Computed values

| Crystal | Space group | System | Theory | Remark | Result |
|---|---|---|---|---|---|
| SrSn₂Se₄ (strontium tin selenide) | Cmcm | tin-119 Mössbauer spectra | r2SCAN+rVV10 | - | isomer shift against CaSnO3 or SnO2 (Sn) 2.59 mm/s; quadrupole splitting (Sn) 0.64 mm/s; field gradient Vzz (Sn) -7.77 ×10²¹ V/m²; field gradient's asymmetry (Sn) 0.05 |
| Ge₃P₄ | P4̄3m | - | HSE06 | - | computed band gap 0.72 eV |
| GaMn₂C MAX phase | P6₃/mmc | - | r2SCAN | - | magnetic moment 0.00 μB per atom |
| LaMg₂Zn₂ intermetallic | C2/m | - | LAK | - | density of states within about 0.2 eV of the Fermi level 0.601 states/eV per atom |
| Sc₂MgZrN (scandium magnesium zirconium nitride) | P4/mmm | - | r2SCAN | - | wavelength (dip in reflectance) 580 nm; reflectance (dip in reflectance) 41 % |
| CsCr(CO3)2 | R-3 | - | r2SCAN+U | - | rms displacement at 298 K (Cs, c) 0.110 Å; rms displacement at 298 K (Cs, perpendicular to c) 0.141 Å; rms displacement at 298 K (Cr, c) 0.098 Å; rms displacement at 298 K (Cr, perpendicular to c) 0.066 Å; rms displacement at 298 K (C, c) 0.098 Å; rms displacement at 298 K (C, perpendicular to c) 0.076 Å |
| Ag2HgGeTe3S | Cm | - | r2SCAN with spin–orbit coupling | The undoped crystal's own electrons and holes change the coefficient by 10 μV/K or more up to 10¹⁹ per cm³ at 600 K and up to 10²⁰ at 900 K, and the second set's often at heavier doping and lower temperature too. Those values, of which some even have their sign reversed, hang on the gap, and on giving electrons and holes the same relaxation time. r2SCAN usually makes a gap too narrow. HSE06 gives these bands a gap of 0.62 eV | undoped carriers of each sign (300 K) 1.9e+16 per cm³; undoped carriers of each sign (600 K) 1.2e+18 per cm³; undoped carriers of each sign (900 K) 8.2e+18 per cm³ |
| SrSO₃ | P2₁/m | - | r2SCAN shifted to the HSE06 gap | - | refractive index at 589 nm (at 19° from c) 1.70; refractive index at 589 nm (along b) 1.79; refractive index at 589 nm (at 35° from a) 1.80 |
| Sc₇Cu₂Se₂ (scandium copper selenide) | Imm2 | - | r2SCAN | - | site moments (Cu) 0.03 μB |
| MgRb₂I₂Cl₂ | I4/mmm | - | r2SCAN+rVV10 | - | volume 33.0 Å³ per atom |
| Si₀.₃₇₅Ge₀.₅₃₁₂₅Sn₀.₀₉₃₇₅/Si₀.₆₂₅Ge₀.₂₈₁₂₅Sn₀.₀₉₃₇₅ heterostructure, pseudomorphic on Si(001) | - | - | HSE06 with spin–orbit coupling | - | electron barrier from the first layer into the second -0.0958 eV; hole barrier from the first layer into the second 0.309 eV; computed first layer's gap 0.375 eV; computed second layer's gap 0.588 eV |
| CdMgGe₂As₄ | I4̄ | Er(Cd) | r2SCAN+rVV10 with HSE06 band edges | 4f levels left out | transition level above valence band (+1/0) 1.10 eV; transition level below conduction band (+1/0) 0.01 eV |
| K₂Rb₂SI₂ | I4/mmm | - | r2SCAN+rVV10 | - | hole mass (in the ab plane) 1.1 m_e |
| VMo₃N₄ (vanadium molybdenum nitride) | P6̄m2 | - | r2SCAN+SOC | - | formation energy -0.71 eV per atom |
| SrPdZnAl₂ intermetallic | I4mm | - | r2SCAN | - | formation energy -0.54 eV per atom |
| GaAl2P3 | Cc | - | ensemble Monte Carlo (on r2SCAN's valleys corrected by HSE06) | - | drift velocity of electrons at 100 kV/cm 1.30 10⁷ cm/s |